GeSiC2 (space group R3m) / rev-vdW-DF2 / conventional cell volume (hexagonal axes): 180.7 Å³ / number of formula units Z: 3 / volume per atom: 15.06 Å³
Nb<sub>2</sub>WAlC<sub>2</sub> (space group P6<sub>3</sub>mc) / DFT (LDA) / cell volume: 151.9 Å³ / number of atoms in the cell: 12 / volume per atom: 12.66 Å³
BaSrMo<sub>2</sub>O<sub>6</sub> (space group P4/mmm) / PET-OMat-S (machine-learned potential) / volume of the unit cell: 137.9 Å³ / number of formula units Z: 1
SnSi<sub>3</sub>O<sub>8</sub> (space group C2) / DFT-PBEsol / conventional cell volume: 375.3 Å³ / number of formula units Z: 2 / volume per atom: 15.64 Å³
Pd10SeS7 (space group P1) / DFT-PBEsol / cell volume V: 297.7 Å³ / number of formula units Z: 1
B2 YAg / DFT (LDA) / cell volume (Z = 1): 44.47 Å³
AuAgPd<sub>2</sub>In (space group R3m) / OFR2 / unit cell volume (hexagonal axes): 253.6 Å³ / number of formula units Z: 3 / volume per atom: 16.91 Å³
zinc blende aluminium arsenide (space group F-43m) / DFT-PBEsol / unit cell volume: 183.4 Å³ / number of formula units Z: 4 / volume per atom: 22.92 Å³
TaRu<sub>5</sub> (space group P-62m) / r2SCAN+rVV10 / cell volume (Z = 1): 84.47 Å³
ScCo6Ge6 (space group P6/mmm) / DFT-r2SCAN / volume of the unit cell (Z = 1): 166.6 Å³ / volume per atom: 12.81 Å³
Ba2La2O5 (space group Pbam) / DFT-r2SCAN / cell volume (Z = 2): 364.5 Å³
CaMg<sub>3</sub>Ti<sub>4</sub>O<sub>12</sub> (space group Pm) / MACE-MPA-0 (machine-learned potential) / volume of the conventional unit cell (20 atoms): 211.7 Å³
BaAg2SnS4 (space group I222) / B3LYP / unit-cell volume: 440.8 Å³ / number of formula units Z: 2 / volume per atom: 27.55 Å³
TiTaAl<sub>4</sub> (space group Amm2) / PET-OMAD-S (machine-learned potential) / unit-cell volume: 187.7 Å³ / number of formula units Z: 2
Hg<sub>3</sub>STe<sub>2</sub> (space group C2) / DFT-HSE06 / unit cell volume (Z = 2): 383.6 Å³
ErPdAs (space group F-43m) / DFT-PBEsol / conventional cell volume: 248.7 Å³ / number of formula units Z: 4